DFT results

## In2GaAlN4 [P3m1]
PET-OMat-S (machine-learned potential) results
volume of the conventional unit cell: 108.6 Å³
number of formula units Z: 1

## cubic IrPb$_{2}$ [Fm-3m]
PET-OMAD-S (machine-learned potential) results
volume of the conventional unit cell: 287.0 Å³
number of formula units Z: 4
volume per atom: 23.91 Å³

## monoclinic K$_{3}$YTh$_{2}$S$_{6}$ [C2/m]
r²SCAN+rVV10 results
volume of the conventional unit cell: 630.7 Å³
number of formula units Z: 2

## Al2GeSiO7 [Cm]
rigid-ion Morse (force field) results
volume of the conventional unit cell: 226.4 Å³
number of atoms in the cell: 22

## ScV2B6 [P6/mmm]
PBEsol results
volume of the conventional unit cell: 74.33 Å³
number of formula units Z: 1
volume per atom: 8.259 Å³

## monoclinic Bi$_{4}$STe$_{4}$Se [Cm]
HSE06+D3 results
volume of the conventional unit cell: 647.2 Å³
number of formula units Z: 2

## simple cubic Si
PBEsol results
volume of the conventional unit cell (1 atom): 15.83 Å³

## rhombohedral CsSnP [R3m]
r2SCAN results
volume of the conventional unit cell (hexagonal axes): 303.8 Å³
number of formula units Z: 3